First-principles data

- rock-salt CaO [Fm-3m]: LDA volume of the conventional unit cell (Z = 4) 104.5 Å³
- La2GeTe4 [Pbam]: r2SCAN+rVV10 unit cell volume 467.7 Å³, number of formula units Z 2
- PdBr4 [I4_1md]: rev-vdW-DF2 cell volume V (20 atoms) 542.3 Å³
- Li3LaBi2 [P-3m1]: r2SCAN unit cell volume 147.7 Å³, number of formula units Z 1
- Sr6As3P [Cm]: PBEsol unit-cell volume 623.1 Å³, number of atoms in the cell 20
- Pt3SnBi5 [P2/m]: r2SCAN+rVV10 cell volume V (18 atoms) 464.9 Å³
- MgAl2Te4 [I-4]: r2SCAN+rVV10 cell volume (Z = 2) 451.1 Å³
- Hf2Pt12AlGa [I4/mmm]: r2SCAN+SOC volume of the unit cell 493.7 Å³, number of atoms in the cell 32
- ScMnCuPt [F-43m]: MS2 unit-cell volume 248.7 Å³, number of atoms in the cell 16
- oxygen (O) [Cmcm]: r2SCAN+rVV10 conventional cell volume (8 atoms) 86.62 Å³
- Fr2Mn2BrCl5 [Amm2]: HSE06 (remark: not the ground state) unit cell volume (20 atoms) 638.1 Å³
- Pt6Zn2N [Fm-3m]: r2SCAN-L unit-cell volume (Z = 4) 531.9 Å³